Computed values

crystal & symmetry & theory & result \\
\hline
AcNpO4(OH)2 & P-1, no. 2 & r²SCAN & NN O–H separation 0.98 Å; NN Np–O separation 1.89 Å; NN Ac–O separation 2.48 Å \\
Pd3CrO6 (palladium chromium oxide) & Cmmm, no. 65 & r²SCAN & NN Pd–O separation 1.96 Å; NN Cr–O separation 2.02 Å \\
C6H7BrO4 & P-1 & r2SCAN+rVV10 & NN H–O separation 1.01 Å; NN C–H separation 1.09 Å; NN C–O separation 1.19 Å; shortest C–C distance 1.50 Å; NN C–Br separation 1.96 Å \\
alpha-zirconium molybdate & - & r2SCAN+rVV10 & NN Mo–O separation 1.71 Å; NN Zr–O separation 2.07 Å \\
C11H21AlO6 & P-1 & r2SCAN+rVV10 & NN H–C separation 1.09 Å; NN C–O separation 1.21 Å; NN Al–O separation 1.87 Å \\
Th2H2Se3 & Immm, no. 71 & r²SCAN & NN Th–H separation 2.19 Å; NN H–Se separation 2.83 Å; NN Th–Se separation 3.02 Å \\
CoTi(PO4)2 & P-1 & r2SCAN+U & NN P–O separation 1.49 Å; NN Ti–O separation 1.89 Å; NN Co–O separation 1.97 Å \\
C18H24N2O4 & P-1 & r2SCAN+rVV10 & NN H–O separation 1.03 Å; NN C–H separation 1.08 Å; NN C–O separation 1.22 Å; NN C–N separation 1.34 Å; shortest C–C distance 1.38 Å \\
CsRbHgF6 & P3m1 & r²SCAN & NN Hg–F separation 2.08 Å; NN Cs–F separation 3.01 Å; NN Rb–F separation 3.04 Å \\
SrNi2As2 (strontium nickel arsenide) & I4/mmm, no. 139 & r²SCAN & NN Ni–As separation 2.34 Å; NN Sr–As separation 3.30 Å \\
Sc4RuPt2 & R-3m & r²SCAN & NN Sc–Pt separation 2.78 Å; NN Sc–Ru separation 2.78 Å \\
Na6Br5Cl & C2/m, no. 12 & r2SCAN+rVV10 & NN Na–Cl separation 2.85 Å; NN Na–Br separation 2.91 Å \\
C2H5CuO4P & P2_1/c, no. 14 & r2SCAN+rVV10 & NN H–O separation 0.99 Å; NN H–C separation 1.09 Å; NN P–O separation 1.54 Å; NN Cu–O separation 1.93 Å \\
CaNiTi2O6 (calcium nickel titanium oxide) & C2/c, no. 15 & r2SCAN+U & NN Ti–O separation 1.79 Å; NN Ni–O separation 2.05 Å; NN Ca–O separation 2.39 Å \\
Ba-Au-Zn-In compound BaAu2Zn2In & P-3m1, no. 164 & r²SCAN & NN Au–Zn separation 2.61 Å; NN Zn–In separation 2.99 Å; NN Ba–Au separation 3.56 Å \\
ordered YTe0.75Se0.25 & Cmmm, no. 65 & r2SCAN+rVV10 & NN Y–Se separation 2.82 Å; NN Y–Te separation 3.03 Å \\
TlHgRu2O8 & C2/m & r²SCAN & NN Ru–O separation 1.73 Å; NN Hg–O separation 2.33 Å; NN Tl–O separation 2.70 Å \\
InSnBi & F-43m & r2SCAN+rVV10 & NN In–Sn separation 3.18 Å; NN Sn–Bi separation 3.18 Å \\
strontium hafnium sulfide & P2_1/m, no. 11 & r²SCAN & NN Hf–S separation 2.38 Å; NN Sr–S separation 2.90 Å \\
K2Fe(TeO4)2·2H2O & P-1, no. 2 & r2SCAN+U & NN H–O separation 0.98 Å; NN Te–O separation 1.81 Å; NN Fe–O separation 2.10 Å; NN K–O separation 2.72 Å \\
CsK2RuCl8 (cesium potassium ruthenium chloride) & P2/m, no. 10 & r2SCAN+rVV10 & NN Ru–Cl separation 2.33 Å; shortest Cl–Cl distance 2.74 Å; NN K–Cl separation 3.05 Å; NN Cs–Cl separation 3.60 Å \\
Y-Mg-Pt compound Y3Mg4Pt4 & Immm, no. 71 & r²SCAN & NN Mg–Pt separation 2.65 Å; NN Y–Pt separation 2.94 Å \\
Nb5FeRu10B4 (niobium iron ruthenium boride) & P4/m, no. 83 & r²SCAN & NN Ru–B separation 2.14 Å; NN Fe–Ru separation 2.57 Å; NN Nb–Ru separation 2.62 Å; NN Nb–B separation 2.64 Å \\
SrCuF5 (strontium copper fluoride) & C2/c, no. 15 & r²SCAN & NN Cu–F separation 1.84 Å; NN Sr–F separation 2.37 Å \\
Rb3PaPu3Se8 (rubidium protactinium plutonium selenide) & R-3m, no. 166 & r2SCAN+rVV10 & NN Pa–Se separation 2.87 Å; NN Pu–Se separation 2.93 Å; NN Rb–Se separation 3.44 Å \\
Hf-Zr-In compound HfZr6In5 & P2/m, no. 10 & r²SCAN & NN Zr–In separation 3.07 Å; NN Hf–Zr separation 3.11 Å \\
Cu2ScAlO4 & P-3m1 & r²SCAN & NN Cu–O separation 1.83 Å; NN Al–O separation 1.97 Å; NN Sc–O separation 2.06 Å \\
TiTa2P (titanium tantalum phosphide) & Cmcm, no. 63 & r²SCAN & NN Ta–P separation 2.52 Å; NN Ti–P separation 2.63 Å \\
Sr2Pd4Bi3Sb (strontium palladium bismuth antimonide) & P-4m2, no. 115 & r2SCAN+rVV10 & NN Pd–Bi separation 2.70 Å; NN Pd–Sb separation 2.73 Å; NN Sr–Pd separation 3.53 Å \\
Y7CoSe5 (yttrium cobalt selenide) & Cmc2_1, no. 36 & r²SCAN & NN Y–Se separation 2.80 Å; NN Y–Co separation 2.88 Å \\
Cs3NdHo2Se6 (cesium neodymium holmium selenide) & C2/m, no. 12 & r2SCAN+rVV10 & NN Ho–Se separation 2.87 Å; NN Nd–Se separation 2.96 Å; NN Cs–Se separation 3.52 Å \\
SrReO2N & Pmma, no. 51 & r²SCAN & NN Re–N separation 1.85 Å; NN Re–O separation 1.99 Å; NN Sr–O separation 2.58 Å \\